Calculated properties

Formula; Symmetry; System; Theory; Remark; Result
monoclinic C₄H₉Cl₃Sn; P2₁/m, monoclinic; -; r2SCAN+rVV10; elastically unstable; elastic constant C46 3.5 GPa
tetragonal CrPd₉Au₂; P4/mmm, tetragonal; -; DFT (PBEsol); -; total magnetic moment per atom 0.2 Bohr magnetons per atom
monoclinic rhodium silicide; P2₁/c, monoclinic; conduction-band electrons; HSE06 + spin-orbit coupling; -; "thermopower S with 1e+18 carriers/cm³ at room temperature -4 uV/K; thermopower S with 1e+19 carriers/cm³ at room temperature -5 uV/K; thermopower S with 1e+20 carriers/cm³ at room temperature -8 uV/K; thermopower S with 1e+21 carriers/cm³ at room temperature -46 uV/K"
Sc3NiAs2; Pnma; -; r2SCAN meta-GGA; -; "G 61 GPa; Young's modulus of elasticity 152 GPa"